TlCuTeSe3 (Cmcm); r2SCAN+rVV10; reflectivity at 450 nm: 48 %; reflectivity at 550 nm: 50 %; reflectivity at 633 nm: 54 %; reflectivity at 650 nm: 54 %